First-principles data

We ran r²SCAN on ZrTaOs (space group Imma) and found that its mean atoms-in-molecules (AIM) basin volume for Zr is 14.5 Å^3, its mean atoms-in-molecules (AIM) basin volume for Ta is 17.2 Å^3 and its mean atoms-in-molecules (AIM) basin volume for Os is 23.6 Å^3.
We ran r2SCAN+rVV10 on Cs2LaInCl6 (space group P21/c, monoclinic) and found that its mean atoms-in-molecules (AIM) basin volume for Cs is 39.3 Å^3, its mean atoms-in-molecules (AIM) basin volume for La is 20.6 Å^3, its mean atoms-in-molecules (AIM) basin volume for In is 29.9 Å^3 and its mean atoms-in-molecules (AIM) basin volume for Cl is 36.8 Å^3.
When Ta2Ru3Sn2 (space group R3m, rhombohedral) is calculated with r²SCAN, the mean atoms-in-molecules (AIM) basin volume for Ta is 14.8 Å^3, the mean atoms-in-molecules (AIM) basin volume for Ru is 18.7 Å^3 and the mean atoms-in-molecules (AIM) basin volume for Sn is 18.2 Å^3.
We ran r2SCAN+U on CaTiO(PO4) (space group C2/c, monoclinic) and found that its mean atoms-in-molecules (AIM) basin volume for Ca is 12.1 Å^3, its mean atoms-in-molecules (AIM) basin volume for Ti is 8.4 Å^3, its mean atoms-in-molecules (AIM) basin volume for P is 2.8 Å^3 and its mean atoms-in-molecules (AIM) basin volume for O is 14.2 Å^3.
When Cu7GaSi2 (space group I4/mmm, tetragonal) is calculated with r²SCAN, the mean atoms-in-molecules (AIM) basin volume for Cu is 12.8 Å^3, the mean atoms-in-molecules (AIM) basin volume for Ga is 13.6 Å^3 and the mean atoms-in-molecules (AIM) basin volume for Si is 13.8 Å^3.
When C9H14Br4 (space group P-1) is calculated with r2SCAN+rVV10, the mean atoms-in-molecules (AIM) basin volume for C is 7.8 Å^3, the mean atoms-in-molecules (AIM) basin volume for H is 6.2 Å^3 and the mean atoms-in-molecules (AIM) basin volume for Br is 33.8 Å^3.
When Ag7SbTe6 (space group R3) is calculated with r2SCAN+rVV10, the mean atoms-in-molecules (AIM) basin volume for Ag is 20.7 Å^3, the mean atoms-in-molecules (AIM) basin volume for Sb is 24.5 Å^3 and the mean atoms-in-molecules (AIM) basin volume for Te is 32.8 Å^3.
When CaFeN3 (space group Pmma, orthorhombic) is calculated with r²SCAN, the mean atoms-in-molecules (AIM) basin volume for Ca is 12.7 Å^3, the mean atoms-in-molecules (AIM) basin volume for Fe is 13.4 Å^3 and the mean atoms-in-molecules (AIM) basin volume for N is 14.3 Å^3.